First-principles data

Compound; Space group; Functional; Cell volume V (10 atoms) [Å³]; Volume per atom [Å³]
Ni2LaGe2; I4/mmm; vdW-DF-cx; 170.8; 17.08